Computed values

r2SCAN+U gives the (001) surface of CoSb2O6 [P42/mnm] (ending in half a plane of CoO2 over SbO2, from the bulk band edges) a surface electron affinity (EA) of 5.38 eV.
r2SCAN+U shifted to the HSE06 gap predicts that Mn6O7F5 [C2, #5] has a refractive index n for 589 nm light polarised at 24° to the c axis of 2.14, a n_b(589 nm) of 2.42 and a n(589 nm) at 50° from the a axis of 2.50.
DFT-r2SCAN gives HgSnSCl2 [Cmcm, #63] a net magnetic moment μ of 0.00 μB per atom.
DFT-r2SCAN gives Pt9CuAl2 [P4/mmm, #123] a V_zz(Al) of -0.10 ×10²¹ V/m², an Al quadrupolar asymmetry parameter η_Q of 0.00, an unsigned quadrupole coupling constant (QCC) of Al of 0.366 MHz and a maximum aluminum nuclear quadrupole resonance (NQR) frequency of 0.110 MHz.
r2SCAN+rVV10 predicts that Mg2SeS [P-4m2] has a modulus of rigidity of 19 GPa and a Young modulus of 51 GPa.
r2SCANh gives monoclinic Nb12O29 a formation energy from the elements of -2.89 eV per atom.
HSE06 + SOC predicts that holes in Ba3Sn2O7 [Cmmm, #65] has a thermoelectric power (TEP) at room temperature with doping of 1e+18 per cubic centimetre of 606 uV/K, a thermoelectric power (TEP) at room temperature with doping of 1e+19 per cubic centimetre of 409 uV/K, a thermoelectric power (TEP) at room temperature with doping of 1e+20 per cubic centimetre of 228 uV/K and a thermoelectric power (TEP) at room temperature with doping of 1e+21 per cubic centimetre of 125 uV/K.
PET-OMAD-S (machine-learned potential) gives Zn2HgAsI3 [Pm, #6] a lowest zone-center optical phonon frequency (negative if imaginary) of 24.34 cm⁻¹.
DFT-r2SCAN gives TlCr3S5 [C2/m, #12] (at a temperature of 300 K) a 50% quantile of the κ_L-weighted phonon frequency distribution for a 100 nm grain size of 129 cm⁻¹ and a 90% quantile of the κ_L-weighted phonon frequency distribution for a 100 nm grain size of 209 cm⁻¹.
r2SCAN+rVV10 predicts that LiHF [Fmmm, #69] has an in-plane conduction-band effective mass of 0.61 m0, a conduction-band density-of-states effective mass of 4.2 m0, an effective density of states in the conduction band at room temperature of 2.2e+20 cm^-3, an energy difference between the first and second conduction bands of 3.55 eV, an effective mass of a hole (m*_h) of 2.4 m0 and an effective hole mass in the layer plane of 1.6 m0.
r2SCAN+rVV10 predicts that KCuTe [P6_3/mmc, #194] (remark: without LO-TO splitting) has an ω_max(Γ) of 183 cm⁻¹.
r2SCAN+U predicts that SrCoP2O7 [P2_1/c, #14] (at a temperature of 300 K) has a lattice thermal conductivity (k_L) of 2.5 W/m·K, a monoisotopic lattice thermal conductivity of 2.5 W/m·K, a phonon thermal conductivity κ_ph in grains of size 100 nm of 1.9 W/m·K, a lattice thermal diffusivity (D_lat) of 1.1 mm²/s, an isochoric heat capacity Cv of 2.18 MJ/(m³ K) and a heat-capacity-weighted anharmonic linewidth-to-frequency ratio in percent of 2.1.
r2SCAN+U predicts that Zr2VO5 [Cc] has a net magnetic moment μ of 0.00 μB per atom.
rVV10 gives TiMoReS6 [P3m1] an atomic volume of 18.6 A^3/atom.
r2SCAN+rVV10 gives Ba4AlGa3O10 [Fmm2, #42] (remark: doubtful) a directionally averaged hole effective mass (harmonic mean) of 2.136 m0.
r2SCAN with HSE06 band edges predicts that P on O's site in HfO2 [Pca21] (site 4a at 0.13 0.43 0.36) (remark: further charges may be stable) has an unpaired-electron count n_unp at a net charge of +3 of 0.00, an unpaired-electron count n_unp at a net charge of +1 of 0.00, an unpaired-electron count n_unp at a net charge of 0 of 1 and an unpaired-electron count n_unp at a net charge of -1 of 0.00.
DFT-r2SCAN gives AgAu3 [Cmmm, #65] a reflectivity (450 nm) of 38 %, a reflectivity (550 nm) of 69 %, a reflectivity (633 nm) of 94 % and a reflectivity (650 nm) of 94 %.
DFT-r2SCAN predicts that B5N4As [I-4, #82] (same cell size and shape as B5N4P) has a calculated bandgap of 3.49 eV.
DFT-r2SCAN predicts that NiRuAl2 [P4/mmm, #123] has a Ni 3d PDOS at E_F (states/eV/Ni atom) of 0.19, a Ru 4d PDOS at E_F (states/eV/Ru atom) of 0.25 and an Al 3p PDOS at E_F (states/eV/Al atom) of 0.11.
DFT-r2SCAN gives Pd4Si metallic glass (remark: a learned potential made the glass) a mass density ρ_m of 10.2 g cm⁻³.
DFT-r2SCAN gives Ba5Zn4Al [P4/mmm] a K_0 of 23 GPa.
DFT-HSE06 predicts that LaCuTe2 [P2_1/c, #14] has a calculated bandgap of 0.43 eV.
r2SCAN+rVV10 and r2SCAN predicts that Cu3NbTe3S [R3m, #160] has a maximum squared thickness-shear coupling factor of 0.7 %, a largest effective e_31 of a substrate-clamped film of 0.16 C m⁻² and a maximum energy harvesting figure of merit of 0.31 GPa.
DFT-HSE06 gives SrNdCuSe3 [Cmcm] (remark: 4f levels left out) a calculated bandgap of 1.75 eV.